First-principles data

| Compound | Space group | Functional | Remark | Result |
|---|---|---|---|---|
| RuOsSi₃ | Pbcn | DFT (r2SCAN) | - | unit cell volume (40 atoms) 555.6 Å³; volume per atom 13.89 Å³ |
| MoWPt₄Ni₃ | Cm | DFT (PBEsol) | - | volume of the conventional unit cell 243.0 Å³; number of atoms in the cell 18 |
| ErAu₂Sn | I4/mmm | PET-OMat-S (machine-learned potential) | - | unit cell volume 172.2 Å³; number of formula units Z 2 |
| Ba₃SrAu₂O | C2/m | DFT (PBEsol) | doubtful: it relaxed to a cell whose proportions differ from the given one's by over 8% | unit-cell volume 435.0 Å³; number of atoms in the cell 14 |
| TaRuPt4 | F-43m | DFT (r2SCAN) | - | volume of the unit cell (24 atoms) 387.2 Å³ |
| FeCo5 | Cmmm | DFT (PBEsol) | - | volume of the unit cell 126.8 Å³; number of atoms in the cell 12 |
| Mn₂BeAl | Fm3̄m | DFT (r2SCAN) | - | unit cell volume 198.6 Å³; number of atoms in the cell 16 |
| Sn2GeSeTe2 | P3m1 | PET-OMAD-S (machine-learned potential) | - | volume of the unit cell (Z = 1) 166.5 Å³ |
| Ca₂Cu₂Si | C2/c | DFT (r2SCAN) | - | unit cell volume (20 atoms) 390.2 Å³ |
| CrNi | P4/mmm | DFT (PBEsol) | - | volume of the conventional unit cell (Z = 1) 21.30 Å³ |
| CoAl₃ | Pm3̄m | PET-OMat-S (machine-learned potential) | - | volume of the unit cell (Z = 1) 54.33 Å³ |
| TiNb₂Mo₆ | P1̄ | DFT (PBEsol) | - | cell volume V (9 atoms) 141.6 Å³ |
| WMoS₄ | P6̄m2 | BEEF-vdW | - | unit cell volume 117.1 Å³; number of formula units Z 1 |
| Ba2Bi2O2S3 | C2/m | DFT (r2SCAN) | - | unit cell volume (18 atoms) 449.8 Å³ |
| TaMoN₂ | P321 | hybrid DFT (HSE06) | - | unit-cell volume (Z = 3) 131.3 Å³ |
| BaTl₂Bi | Fm3̄m | DFT (PBEsol) | - | unit cell volume (16 atoms) 513.4 Å³ |
| Cs₂ZnSi | Cmcm | HISS | - | conventional cell volume 614.2 Å³; number of atoms in the cell 16 |
| TiV₂O₄ | Imma | r2SCAN+U | - | unit cell volume (Z = 4) 309.4 Å³; volume per atom 11.05 Å³ |
| FePt₃ | P4/mmm | EAM (force field) | - | volume of the unit cell 55.68 Å³; number of atoms in the cell 4 |
| VNbO₄ | I4̄m2 | MACE-MPA-0 (machine-learned potential) | - | cell volume V (12 atoms) 154.8 Å³ |
| BaSr₇Ti₄Tc₄O₂₄ | P4/mmm | DFT (r2SCAN) | - | unit cell volume 490.0 Å³; number of atoms in the cell 40 |
| CdCuBi₄S₈ | C2/m | DFT (PBEsol) | - | volume of the conventional unit cell 640.9 Å³; number of atoms in the cell 28 |
| HfMoN | P4/nmm | hybrid DFT (HSE06) | - | volume of the unit cell (Z = 2) 78.27 Å³ |
| Bi7PS12 | Pm | HSE06+D3 | - | conventional cell volume (Z = 1) 494.1 Å³; volume per atom 24.70 Å³ |